First-principles data

Task: estimate the r2SCAN+rVV10 result for triclinic C12H15N5O5 (P-1).
Answer: E_hull 290 meV atom⁻¹, cohesive energy (E_coh) 4.73 eV per atom and calculated density 1.61 g/cc

Task: estimate the r2SCAN+U result for UPuCl6 (R-3).
Answer: saturation magnetization 0.37 T

Q: What does r2SCAN+rVV10 give for monoclinic ClCuTe2 (P21/c)?
A: The first-order pressure coefficient of the electronic gap is -67.8 meV/GPa, the calculated hydrostatic deformation potential of the gap (dE_g/dlnV) is 1.43 eV, the calculated hydrostatic deformation potential of the lowest direct gap (dE/d ln V) is 0.54 eV and the bulk modulus of elasticity is 21.1 GPa.

Q: What does HSE06 give for Mn(CO3)2 (P21/c)?
A: The calculated lowest direct bandgap is 3.02 eV.

Q: What does r2SCAN give for tetragonal GaMgN (P4/nmm)?
A: The average Bader charge of Mg is 1.71 e, the average Bader charge of Ga is 0.36 e and the average Bader charge of N is -2.07 e.

Task: estimate the r2SCAN+U result for triclinic Cr2Li5O10V3 (P-1).
Answer: E_hull 33 meV atom⁻¹ and calculated density 4.24 g/cc

Q: What does r2SCAN+rVV10 give for BaAgScSe3 (P21/m)?
A: The C46 is -0.7 GPa.

Q: What does r2SCAN+rVV10 give for orthorhombic BiCaGe (Cmcm)?
A: The principal component of the electric field gradient at the calcium site is 0.84 ×10²¹ V/m², the EFG asymmetry parameter η at the Ca site is 0.85, the magnitude of the Ca quadrupole coupling constant is 0.831 MHz, the max. NQR freq. (Ca) is 0.164 MHz, the principal component of the electric field gradient at the germanium site is -11.7 ×10²¹ V/m² and the EFG asymmetry parameter η at the Ge site is 0.82.